Li2Ti6O13 in C2/m, interstitial H / r2SCAN with HSE06 band edges / number of unpaired electrons in the +1 charge state: 0.00 / number of unpaired electrons in the 0 charge state: 1 / number of unpaired electrons in the -1 charge state: 0.00
NbSr2O4 in I4/mmm, No. 139 / r2SCAN / imaginary dielectric function ε_2 (interband only) at 3 eV: 0.24 / imaginary dielectric function ε_2 (interband only) at 5 eV: 3.9
Ru2Pr3Ge2 in Pbcm, No. 57 / r2SCAN / electric field gradient V_zz at Ru: 15.1 ×10²¹ V/m² / EFG asymmetry parameter η at the Ru site: 0.44 / magnitude of C_Q(Ru): 168 MHz / highest nuclear quadrupole resonance frequency of ruthenium: 48.7 MHz
LaKP2S6 in P2_1/c, No. 14, at 600 K / r2SCAN / median mean free path of heat carriers: 10 nm / median group velocity of heat-carrying phonons: 2.1 km s⁻¹ / median lifetime of heat-carrying phonons: 4.6 ps
Al2GaNAs2 in Imm2, No. 44 / r2SCAN / near-Fermi-level density of states (DOS, window half-width ≈ 0.4 eV): 0.025 states/eV per atom
HfSc3Tl3S8 in R-3m, No. 166 / r2SCAN / conduction-band density-of-states effective mass: 1.4 mₑ / N_c at room temperature: 4.1e+19 per cm³ / energy difference between the first and second conduction bands: 0.10 eV / effective mass (holes): 0.41 mₑ / m_dh*: 0.56 mₑ / hole effective density of states (Nv) at room temperature: 1.1e+19 per cm³
CuSc0.633In0.367O2 in R-3m, No. 166, random solid solution / HSE06 / computed bandgap: 2.94 eV
Sn6RhLa2 in Amm2, No. 38 / r2SCAN / 400–700 nm absorption cross section per volume of a sphere in water in the small-particle limit: 15 μm²/μm³ / 700–1350 nm absorption cross section per volume of a sphere in water in the small-particle limit: 5.8 μm²/μm³
MnCaBr5Cl in P1, No. 1 / rVV10 / maximum local spin moment: 2.913 Bohr magnetons
Ga3Zn5Ca2 in Ibam, No. 72 / r2SCAN / stiffness coefficient c44: 45.3 GPa / stiffness coefficient c55: 35.6 GPa / stiffness coefficient c66: 34.3 GPa
Li4Ca(BO3)2 in Pnnm / r2SCAN / α_e: 3.40 / polaron binding energy E_pol (electron): 225 meV / polaronic electron mass: 1.3 mₑ / mean energy of the longitudinal polar phonons: 63 meV
K3Cu2HP4O14 in P-1 / r2SCAN shifted to the HSE06 gap / refractive index extrapolated to infinite wavelength: 1.58 / high-frequency dielectric constant ε_∞: 2.48 / refractive index at 589 nm: 1.59 / optical anisotropy Δn in the long-wavelength limit: 0.098 / birefringence (λ = 589 nm): 0.112 / constringence: 48
GaBN2 in R3m, No. 160 / PBEsol / hole effective mass m_h* harmonically averaged over directions: 0.582 mₑ / Hill shear modulus: 134.3 GPa / E_VRH: 340.8 GPa / C11: 386.3 GPa / C12: 178.3 GPa
CaZnAsO4F in C2/c, No. 15, p-type transport / r2SCAN+SOC / maximum power factor divided by relaxation time at room temperature: 19 ×10¹⁰ W/(m K² s) / maximum power factor divided by relaxation time at 600 K: 30 ×10¹⁰ W/(m K² s) / maximum power factor divided by relaxation time at 900 K: 32 ×10¹⁰ W/(m K² s)
PtZn2Ga8 in C2/m / r2SCAN / imaginary dielectric function ε_2 (interband only) at 3 eV: 17 / imaginary dielectric function ε_2 (interband only) at 5 eV: 4.8
AlGa5As2Sb4 in Pmm2, No. 25, neutral Cu in an interstitial position (Cu_i), 24-atom cell, from the pure elements / r2SCAN+D3(BJ) (remark: doubtful) / E_f: 1.79 eV
SrCaSi (001)/Sr3V2O8 (0001) interface / r2SCAN+rVV10 / W_sep: 0.91 J/m^2 / shortest nearest-neighbor distance across the interface: 2.23 Å / interface dipole potential step ΔV: 2.08 eV
Heusler AlRu2Nb / HISS (remark: without LO-TO splitting) / highest-frequency Γ mode without LO–TO splitting: 321 cm⁻¹
Pt2SrBaGe6 in Amm2, No. 38 / PBEsol / wavenumber of the lowest-lying optical phonon at the Brillouin zone centre (negative if imaginary): 81.58 cm⁻¹
HfSc3Ga4Sb4 in I4mm / r2SCAN / lattice parameter a: 5.701 Å / lattice constant c: 16.18 Å / volumetric mass density: 6.815 g/cm3 / average nearest-neighbor distance ⟨d_NN⟩: 2.860 Å / average distance d_avg from Sc to the 9 nearest atoms: 2.999 Å
NbZn2Ga in P4/mmm / r2SCAN / volume: 15.0 Å³/atom
Fe6CoSi in P4/mmm / r2SCAN / stiffness coefficient c11: 310 GPa / stiffness coefficient c12: 82.8 GPa / stiffness coefficient c13: 153 GPa / stiffness coefficient c33: 239 GPa / stiffness coefficient c44: 136 GPa / stiffness coefficient c66: 58.2 GPa
CrMg30YO32 in P4/mmm, No. 123 / r2SCAN+U / magnetization: 0.094 T / degree of spin polarisation at the Fermi energy: 83 %
indium(III) selenide in P-3m1, No. 164 / r2SCAN+SOC (remark: The undoped crystal's own electrons and holes change the coefficient by 10 μV/K or more up to 10¹⁸ per cm³ at 300 K, up to 10²⁰ at 600 K and up to 10²⁰ at 900 K, and the second set's often at heavier doping and lower temperature too. Those values, of which some even have their sign reversed, hang on the gap, and on giving electrons and holes the same relaxation time. r2SCAN usually makes a gap too narrow. HSE06 gives these bands a gap of 0.60 eV) / a-axis electrical conductivity per relaxation time σ/τ of the undoped material at room temperature: 0.026 ×10¹⁸ per Ω m s / a-axis electrical conductivity per relaxation time σ/τ of the undoped material at 600 K: 1.1 ×10¹⁸ per Ω m s / a-axis electrical conductivity per relaxation time σ/τ of the undoped material at 900 K: 4.9 ×10¹⁸ per Ω m s / undoped electrical conductivity over relaxation time along the c axis at room temperature: 0.030 ×10¹⁸ per Ω m s / undoped electrical conductivity over relaxation time along the c axis at 600 K: 1.2 ×10¹⁸ per Ω m s / undoped electrical conductivity over relaxation time along the c axis at 900 K: 4.9 ×10¹⁸ per Ω m s
Ta2V2W3 in R-3m / SevenNet-0 (machine-learned potential) (remark: without LO-TO splitting) / highest-frequency Γ mode without LO–TO splitting: 202 cm⁻¹
Ga2Au2ZrGd in P-6m2, No. 187 / r2SCAN / volume: 19.8 Å³/atom
In7P2As2Sb3 in R3m, +2.4% uniaxial strain along [0001], other dimensions held / PET-OMat-S (machine-learned potential) / total energy per atom referenced to zero strain: 4.595 meV/atom / applied uniaxial stress (σ > 0 for tension): 1.918 GPa
SrY2Rh9 in R-3m / r2SCAN / volumetric mass density: 9.47 g/cm3
C12H18Cd2Cl4N6Se2 in P-1, No. 2 / B3PW91 / computed direct gap E_g,dir: 4.062 eV
(101) Ta2La3N6 surface in I4/mmm, No. 139, top layer a half layer of La, then N, La and N / r2SCAN / surface energy: 1.55 J/m^2
C3H10Cl5Hg2N in P-1, No. 2 / r2SCAN+rVV10 shifted to the HSE06 gap / refractive index extrapolated to infinite wavelength: 1.76 / high-frequency dielectric constant ε_∞: 3.09 / refractive index at 589 nm: 1.79 / optical anisotropy Δn in the long-wavelength limit: 0.128 / birefringence (λ = 589 nm): 0.140 / constringence: 29
Ba5(AsO4)3Cl in P63/m / r2SCAN / hull distance: 0.0 meV/atom / atomisation energy per atom: 5.15 eV per atom / volumetric mass density: 5.02 g/cm3